Computed values

## TaNbWSi6 (P2)
GGA-PBEsol results
cell volume V: 125.8 Å³
number of formula units Z: 1

## WRh (Pmma)
r²SCAN results
cell volume V (12 atoms): 175.4 Å³

## MgCd4O5 (I-4)
GGA-PBEsol results
cell volume V: 305.9 Å³
number of formula units Z: 2

## FePS3 (C2/m)
r²SCAN results
cell volume V (20 atoms): 406.4 Å³

## Zn6SeSTe4 (P3)
r²SCAN results
cell volume V (Z = 1): 311.2 Å³
volume per atom: 25.93 Å³

## BaAlGeN3 (Pmc2_1)
HSE results
cell volume V: 326.9 Å³
number of formula units Z: 4
volume per atom: 13.62 Å³

## CuPd2In3 (P4/mmm)
r²SCAN results
cell volume V: 103.3 Å³
number of formula units Z: 1

## TaMoSi (P-62m)
GGA-PBEsol results
cell volume V: 135.5 Å³
number of formula units Z: 3
volume per atom: 15.06 Å³